DFT results

| compound | space group | case | method | remark | result | measured |
|---|---|---|---|---|---|---|
| CsRbSeO3 | P-3m1 | - | r2SCAN | - | calculated E_gap 4.64 eV | - |
| olivine-type Mn2SiS4 | - | - | r2SCAN | - | density ρ 3.21 g/cm3; E_compound − E_competing phases -5 meV per atom; E_coh 4.25 eV/atom | Mn2SiS4 (phase not stated): density = 3.17 g/cm³ (orthorhombic, X-ray density) |
| Ba2Ca(BO3)2 | C2/m | Ca on Ba's site, in the growth that favours it most | r2SCAN with HSE06 band edges | - | formation energy at the VBM for charge state +1 -0.28 eV; formation energy at the VBM for charge state 0 0.67 eV; formation energy at the VBM for charge state -1 6.44 eV; formation energy at the VBM for charge state -2 11.43 eV | - |
| Ta5Mo | P4/mmm | - | r2SCAN | - | minimum optical phonon frequency ω_min at the Γ point (imaginary modes negative) 43.12 1/cm | - |
| Cs3CuMn2Cl9 | C2/m | - | HSE06 | - | largest sphere-integrated Mn moment magnitude 4.40 μ_B; largest sphere-integrated Cu moment magnitude 0.62 μ_B | - |
| CoSb2-type iridium pernitride | - | - | r2SCAN | - | average volume per atom 9.2 Å³ per atom | - |
| RbCeSiS4 | P2_1 | - | r2SCAN+rVV10 | - | average volume per atom 26.3 Å³ per atom | - |
| tetragonal aluminum sulfide | - | Al on the S site, Wyck. 16h, x/a = 0, y/b = 0.02, z/c = 0.41, allowed chemical potentials that minimize the defect's E_f | r2SCAN with HSE06 band edges | further charges may be stable | formation energy at the VBM for charge state +3 -2.24 eV; formation energy at the VBM for charge state +2 -0.71 eV; formation energy at the VBM for charge state +1 0.78 eV; formation energy at the VBM for charge state -1 5.78 eV; formation energy at the VBM for charge state -2 8.83 eV; formation energy at the VBM for charge state -3 11.85 eV | - |
| ordered SnSe0.5S0.5 | Pmn2_1 | - | r2SCAN | - | average volume per atom 27.0 Å³ per atom | - |
| K2ZnGeTe4 | I-42m | - | r2SCAN+rVV10 | - | n-type DOS effective mass 0.31 mₑ; Nc at 300 K 4.3e+18 per cm³; gap to the next-higher conduction band 2.76 eV; hole mass 0.65 mₑ; hole DOS effective mass 2.0 mₑ; effective DOS Nv (T = 300 K) 7.1e+19 per cm³ | - |
| Mg2Ag5Zn5 | C2/m | - | r2SCAN | - | mean Bader effective charge QB of Mg 1.58 e; mean Bader effective charge QB of Ag -0.64 e; mean Bader effective charge QB of Zn 0.01 e | - |
| pyrite-type osmium disulfide(1 1 1) surface | - | outermost layer 3 S, subsurface S, from the bulk band edges | r2SCAN | - | E_vac − E_VBM 6.31 eV | - |